{"formula": "Sn2MgCaBa", "sg": "I-4m2, No. 119", "xc": "r²SCAN", "interband ε2 (0.5 eV)": 12, "interband ε2 (0.75 eV)": 12, "interband ε2 (1 eV)": 12, "interband ε2 (1.25 eV)": 24, "interband ε2 (1.5 eV)": 15, "interband ε2 (2 eV)": 16}
{"formula": "Zn6Mg3Ba2", "sg": "Cmmm, No. 65", "xc": "r²SCAN", "interband ε2 (3 eV)": 5.6, "interband ε2 (5 eV)": 3.7}
{"formula": "AlZnPt", "sg": "Cmcm, No. 63", "xc": "r²SCAN", "interband ε2 (3 eV)": 13, "interband ε2 (5 eV)": 7.3}
{"formula": "AuPtCa2", "sg": "P21/m, No. 11", "xc": "r²SCAN", "interband ε2 (3 eV)": 13, "interband ε2 (5 eV)": 4.6}
{"formula": "InCu6O8Cl", "sg": "Fm-3m, No. 225", "xc": "r²SCAN", "interband ε2 (0.5 eV)": 16, "interband ε2 (0.75 eV)": 9.3, "interband ε2 (1 eV)": 5.6, "interband ε2 (1.25 eV)": 3.1, "interband ε2 (1.5 eV)": 3.5, "interband ε2 (2 eV)": 5.9}
{"formula": "Zr2ScP", "sg": "Cmcm, No. 63", "xc": "r²SCAN", "interband ε2 (3 eV)": 12, "interband ε2 (5 eV)": 9.8}
{"formula": "NiCuSb4", "sg": "P21/c", "xc": "r²SCAN", "interband ε2 (3 eV)": 17, "interband ε2 (5 eV)": 5.3}
{"formula": "Ni2Si (dinickel silicide)", "sg": "P4/nmm, No. 129", "xc": "r²SCAN", "interband ε2 (0.5 eV)": 54, "interband ε2 (0.75 eV)": 45, "interband ε2 (1 eV)": 37, "interband ε2 (1.25 eV)": 41, "interband ε2 (1.5 eV)": 29, "interband ε2 (2 eV)": 19}
{"formula": "Sr2Pt4As3", "sg": "I-4m2", "xc": "r²SCAN", "interband ε2 (3 eV)": 12, "interband ε2 (5 eV)": 6.0}
{"formula": "PdSrGeSi2", "sg": "I4mm, No. 107", "xc": "r²SCAN", "interband ε2 (3 eV)": 18, "interband ε2 (5 eV)": 6.9}
{"formula": "Cu2SrGe2", "sg": "P4/nmm, No. 129", "xc": "r²SCAN", "interband ε2 (3 eV)": 8.0, "interband ε2 (5 eV)": 7.6}
{"formula": "InCuPtRh", "sg": "F-43m, No. 216", "xc": "r²SCAN", "interband ε2 (3 eV)": 11, "interband ε2 (5 eV)": 6.9}